crystal & symmetry & method & result \\
\hline
Sr$_{2}$PdCu$_{4}$Ga$_{3}$ & P$\bar{4}$m2, tetragonal & DFT (r2SCAN) & absorption cross section per unit volume of a small sphere in water from 400 to 700 nm 28 μm²/μm³; absorption cross section per unit volume of a small sphere in water from 700 to 1350 nm 4.3 μm²/μm³ \\
C$_{12}$H$_{7}$CuF$_{5}$N & P$\bar{1}$, triclinic & r2SCAN+rVV10 & average volume of nitrogen atoms by Bader partitioning 12.3 Å^3; average volume of hydrogen atoms by Bader partitioning 6.6 Å^3; average volume of copper atoms by Bader partitioning 22.9 Å^3; average volume of carbon atoms by Bader partitioning 9.1 Å^3; average volume of fluorine atoms by Bader partitioning 15.4 Å^3 \\